formula	symmetry	functional	result
Al$_3$NiNb$_3$Ge$_2$	P$\bar{6}$2m	r2SCAN	unscreened plasma energy of the conduction electrons 2.03 eV; minimum principal-axis bare plasma energy ħω_p,min 1.85 eV; lowest plasmon excitation energy 19.07 eV; α$_s$ (opaque sample) 44 %; T$_{lum}$ (film thickness 10 nm) 24 %; width of the hyperbolic region 0.00 eV
SrLaIn2	P4/mmm	r2SCAN	unscreened plasma energy of the conduction electrons 3.81 eV; minimum principal-axis bare plasma energy ħω_p,min 3.55 eV; lowest plasmon excitation energy 10.30 eV; −ε$_1$/ε$_2$ at 633 nm 0.26; α$_s$ (opaque sample) 40 %; T$_{lum}$ (film thickness 10 nm) 24 %
ZnFe$_3$Nb$_2$	P6$_3$/mmc	r2SCAN	unscreened plasma energy of the conduction electrons 2.72 eV; minimum principal-axis bare plasma energy ħω_p,min 2.33 eV; lowest plasmon excitation energy 19.33 eV; −ε$_1$/ε$_2$ at 633 nm 0.11; α$_s$ (opaque sample) 37 %; T$_{lum}$ (film thickness 10 nm) 17 %
Sn$_3$Rh$_4$Sr$_2$As	P$\bar{4}$m2	r2SCAN	unscreened plasma energy of the conduction electrons 3.56 eV; minimum principal-axis bare plasma energy ħω_p,min 2.19 eV; lowest plasmon excitation energy 11.86 eV; −ε$_1$/ε$_2$ at 633 nm 0.47; α$_s$ (opaque sample) 40 %; T$_{lum}$ (film thickness 10 nm) 39 %
Ca7Rh20B14	Fmmm	r2SCAN	unscreened plasma energy of the conduction electrons 2.89 eV; minimum principal-axis bare plasma energy ħω_p,min 2.62 eV; lowest plasmon excitation energy 12.28 eV; α$_s$ (opaque sample) 48 %; T$_{lum}$ (film thickness 10 nm) 29 %; width of the hyperbolic region 0.00 eV
Sr2Zn3In4Al	P-4m2	r2SCAN	unscreened plasma energy of the conduction electrons 5.12 eV; minimum principal-axis bare plasma energy ħω_p,min 3.87 eV; lowest plasmon excitation energy 11.37 eV; −ε$_1$/ε$_2$ at 633 nm 0.16; α$_s$ (opaque sample) 40 %; T$_{lum}$ (film thickness 10 nm) 20 %
Ga$_{10}$CuLa$_2$	I4/mmm	r2SCAN	unscreened plasma energy of the conduction electrons 4.56 eV; minimum principal-axis bare plasma energy ħω_p,min 1.97 eV; lowest plasmon excitation energy 13.61 eV; −ε$_1$/ε$_2$ at 633 nm 0.16; α$_s$ (opaque sample) 35 %; T$_{lum}$ (film thickness 10 nm) 14 %
Zn$_5$Y$_6$Ge	Cmmm	r2SCAN	unscreened plasma energy of the conduction electrons 2.75 eV; minimum principal-axis bare plasma energy ħω_p,min 2.33 eV; lowest plasmon excitation energy 13.19 eV; α$_s$ (opaque sample) 46 %; T$_{lum}$ (film thickness 10 nm) 22 %; width of the hyperbolic region 0.00 eV